InY3O6 in R-3, no. 148 / DFT-r2SCAN (remark: without LO-TO splitting) / ω_max(Γ): 614 cm⁻¹
HfZrO4 in Pc, Ta on Hf's site next to a vacancy of Zr, an ordered alloy / DFT-HSE06 (remark: Ta_Hf–v_Zr can rearrange into a lower defect) / metastable E(−1/−2) - E_VBM: 2.01 eV / metastable E_CBM - E(−1/−2): 3.57 eV / metastable E(−2/−3) - E_VBM: 1.58 eV / metastable E_CBM - E(−2/−3): 4.00 eV